Simulation summary

Compound, Space group, Method, Result
IrPdCuSn, F-43m, r²SCAN, shortest Ir–Cu bond length 2.70 angstrom; shortest Ir–Sn bond length 2.70 angstrom; shortest Pd–Cu bond length 2.70 angstrom
Co3Ir, P63/mmc, r²SCAN, first-neighbor distance r(Co–Co) 2.51 angstrom; shortest Co–Ir bond length 2.56 angstrom
FrTi3F9, C2/m, r2SCAN+U, shortest Ti–F bond length 1.99 angstrom; shortest Fr–F bond length 3.31 angstrom
TiPt8, No. 139, r²SCAN, first-neighbor distance r(Pt–Pt) 2.70 angstrom; shortest Ti–Pt bond length 2.74 angstrom
YCo5Si3, No. 176, r²SCAN, shortest Co–Si bond length 2.22 angstrom; shortest Y–Si bond length 2.89 angstrom
BaMg2PtGe, No. 107, r²SCAN, shortest Pt–Ge bond length 2.57 angstrom; shortest Mg–Pt bond length 2.76 angstrom; shortest Ba–Ge bond length 3.45 angstrom
pyrochlore terbium stannate, -, r²SCAN, shortest Sn–O bond length 2.05 angstrom; shortest Tb–O bond length 2.26 angstrom
C20H19ClN2O, No. 1, r2SCAN+rVV10, shortest H–O bond length 0.99 angstrom; shortest H–N bond length 1.07 angstrom; shortest C–H bond length 1.08 angstrom; shortest C–N bond length 1.34 angstrom; first-neighbor distance r(C–C) 1.39 angstrom; shortest H–Cl bond length 2.09 angstrom